PbBAsS4 (P21) by r²SCAN+rVV10 => energy above hull (E_hull) 12 meV/atom, cohesion energy 3.98 eV/atom, density 4.42 g cm⁻³, formation energy per atom including spin-orbit coupling -0.414 eV/atom
tetragonal CuZn2GaTe4 (I-42m, No. 121) by r²SCAN+rVV10 => density 5.85 g cm⁻³, energy relative to competing phases 5 meV/atom, cohesion energy 2.99 eV/atom
rhombohedral Sb2TeSe2 (R3m, No. 160) by DFT-HSE06 => calculated direct band gap 0.64 eV
hexagonal Mg2RhIn3 (P6_3/mmc, No. 194) by DFT-r2SCAN => hyperbolic spectral bandwidth Δ(ħω) 0.00 eV, average interband contribution to Im(ε) in the 800–2500 nm range 37
trigonal Ba6PdPt2 (P-31m, No. 162) by r²SCAN+rVV10 => monolayer total magnetic moment 0.86 μB per formula unit, layer height h from lowest to highest nucleus 3.30 Å, lattice strain on going from bulk to free-standing monolayer 0.6 %, repeat distance per layer in the bulk 7.51 Å, closest atomic contact between neighboring layers 4.85 Å
hexagonal NbMnGaC (P-6m2, No. 187), constrained to the VMnGaC lattice by DFT-PBEsol => net magnetic moment μ 0.22 μ_B/atom
orthorhombic Ba3Pd2Zn3 (Cmcm, No. 63) by DFT-r2SCAN => density of states at the Fermi level 0.56 per eV per atom
rhombohedral beta-CuSCN, interstitial Cu (Cu_i), equilibrated with the crystal's decomposition phases by r²SCAN with HSE06 band edges => defect formation energy at the valence band maximum (q = +1) 1.01 eV, defect formation energy at the valence band maximum (q = 0) 2.69 eV, defect formation energy at the valence band maximum (q = -2) 5.30 eV, defect formation energy at the valence band maximum (q = -3) 8.48 eV
orthorhombic Pt5PdZn2 (Pbam, No. 55), neutral vacant Pt site (Va_Pt) (site 2 of 3), supercell of 32 atoms by DFT (LDA) => average DOS within approximately ±0.4 eV of the Fermi level 0.810 states/eV per atom
tetragonal Ti4NiPd (P4/mmm, No. 123) by DFT-r2SCAN => Ti 3d electron count per atom (filled states) 2.9, centroid of the occupied Ti 3d PDOS (EF = 0) -1.54 eV, Ni 3d electron count per atom (filled states) 8.8, centroid of the occupied Ni 3d PDOS (EF = 0) -2.49 eV, Pd 4d electron count per atom (filled states) 9.2, centroid of the occupied Pd 4d PDOS (EF = 0) -4.06 eV
BaPd2Ga (P63/mmc) by DFT-r2SCAN => free-carrier plasma energy without interband screening 4.52 eV, smallest principal Drude plasma energy ħω_p 1.74 eV, lowest plasmon energy 9.62 eV, −Re(ε)/Im(ε) at a wavelength of 633 nm 0.41, absorptance averaged over the solar spectrum in the opaque limit 39 %, VLT (10 nm film) 46 %
Ag3Te2 (P4mm) by r²SCAN+rVV10 => average Ag Bader charge 0.15 e, average Te Bader charge -0.22 e
MgZr4N6 (C2/m), gap: HSE06, wavelength: 248, period: 100, width: 30, height: 150 by Meep, on PBEsol with the gap of HSE06 => WGP extinction ratio at 248 nm 60.9 dB, optical transmission through the wire-grid polarizer (WGP) at 248 nm 41 %
rhombohedral LiPb(01-12)/monoclinic InNbO4(010) by r²SCAN+rVV10 => minimum atom–atom distance between film and substrate 1.92 Å, interface dipole potential -0.31 eV
Mg2WRh3 (P4/mmm) by DFT-r2SCAN => lattice parameter along the a axis 2.925 Å, c 10.30 Å
monoclinic K2TbDySe4 (P2/m, No. 10) by r²SCAN+rVV10 => ΔE(VB1–VB2) 0.00 eV
Sc4SbSe2S (P2/m) by DFT-r2SCAN => S quadrupolar coupling constant CQ (absolute value) 2.06 MHz, highest ν_NQR(S) 1.03 MHz
Fe7GaAl4 (Cm) by DFT-r2SCAN => V/N 12.7 Å3/atom
monoclinic AgGaSeS (Cc, No. 9) by DFT-r2SCAN => average on-site force constant of Ag 46 N/m, average on-site force constant of Ga 162 N/m, average on-site force constant of Se 134 N/m, average on-site force constant of S 143 N/m
monoclinic NaSmCoWO6 (P2_1, No. 4) by r²SCAN+U (remark: 4f levels left out) => energy above hull (E_hull) 0.0 meV/atom, density 7.24 g cm⁻³, total magnetization excluding 4f moments 0.00 μB per formula unit
monoclinic Sr3Fe2MoO9 (C2/m, No. 12) by r²SCAN+U => energy above hull (E_hull) 1 meV/atom, density 5.56 g cm⁻³
amorphous Si3N4, substitutional Hf on the Si site (Hf_Si) by DFT-HSE06 (remark: this method missed its lab check in oxides; a learned potential made the glass; only 2 of 6 sites gave a value) => standard deviation over sites of the vertical charge transition level above the VBM, charge -1 to 0 0.44 eV
cubic Fr2RbAlCl6 (Fm-3m, No. 225) by r²SCAN+rVV10 => ΔE(VB1–VB2) 0.00 eV
Y5Co2Te (I4/mcm) by DFT-r2SCAN => DOS(EF) (with SOC) 0.60 per eV per atom